First-principles data

| formula | space group | system | theory | lowest optical phonon at the zone centre (negative if imaginary) [cm⁻¹] | mean lattice thermal conductivity at 300 K [W/(m K)] | lattice thermal conductivity across the c axis at 300 K [W/(m K)] | lattice thermal conductivity along the c axis at 300 K [W/(m K)] | mean lattice thermal conductivity at 300 K with a single isotope of each element [W/(m K)] |
|---|---|---|---|---|---|---|---|---|
| ordered Ga0.2Al0.8P | I-4, #82 | (001) biaxial strain, ε = +1.6% | PBEsol | 131.4 | 34.61 | 35.42 | 32.99 | 35.29 |